First-principles data

praseodymium indate (space group Pnma) was studied in DFT (r2SCAN), where its unit-cell volume (Z = 4) equals 277.4 Å³.

Within PET-MAD-S 1.6+D3(BJ) (machine-learned potential), MoSeS (space group P-3m1) is found to have a unit-cell volume (Z = 4) of 229.2 Å³.

Within rev-vdW-DF2, 1T-titanium disulphide (space group P3̄m1) is found to have a unit-cell volume (Z = 1) of 56.43 Å³ and a volume per atom of 18.81 Å³.

Within MACE-MPA-0 (machine-learned potential), titanium orthosilicate (space group Cc) is found to have a unit-cell volume (24 atoms) of 466.4 Å³.

manganese niobium selenide (MnNbSe₅) (space group P2₁/m) was studied in r2SCAN+rVV10, where its unit-cell volume (Z = 2) equals 307.7 Å³.

K4Zn3CdO6 (space group P1) was studied in PBE+D3(BJ), where its unit-cell volume (14 atoms) equals 223.8 Å³ and its volume per atom equals 15.99 Å³.

intermetallic MnPt₈ (space group I4/mmm) was studied in MACE-MPA-0 (machine-learned potential), where its unit-cell volume equals 277.8 Å³ and its number of formula units Z equals 2.

Within hybrid DFT (HSE06), plutonium ruthenium boride (PuRu₃B₂) (space group P6/mmm) is found to have a unit-cell volume (6 atoms) of 77.57 Å³ and a volume per atom of 12.93 Å³.

Within MACE-MPA-0 (machine-learned potential), MgCd₃Se₂Te₂ (space group Cmmm) is found to have a unit-cell volume (16 atoms) of 415.2 Å³.

η-Mo₃Ni₃C was studied in DFT (r2SCAN), where its unit-cell volume (112 atoms) equals 1327 Å³.

N₂S₃O (space group P2₁) was studied in r2SCAN+D4, where its unit-cell volume equals 229.2 Å³ and its number of formula units Z equals 2.

Within DFT (r2SCAN), NaCl-type zinc telluride is found to have a unit-cell volume of 187.8 Å³ and a number of formula units Z of 4.

molybdenum mononitride (space group I4/mmm) was studied in PET-MAD-S 1.6 (machine-learned potential), where its unit-cell volume (Z = 4) equals 92.82 Å³ and its volume per atom equals 11.60 Å³.

Cm₃CdO₄ (space group R3̄m) was studied in LDA+U, where its unit-cell volume (hexagonal axes) equals 351.4 Å³ and its number of atoms in the cell equals 24.

Within DFT (r2SCAN), CoRhAl5 (space group R3m) is found to have a unit-cell volume (hexagonal axes) of 300.6 Å³ and a number of atoms in the cell of 21.

Within DFT (r2SCAN), intermetallic FePd₄CuGa₂ (space group P4/mmm) is found to have a unit-cell volume (8 atoms) of 111.4 Å³.